Simulation summary

[r²SCAN+rVV10] PtRbSb (No. 14): density = 7.28 g/cm³, energy above competing phases = -45 meV/atom, cohesive energy = 3.79 eV/atom, states at Fermi level = 0.26 per eV per atom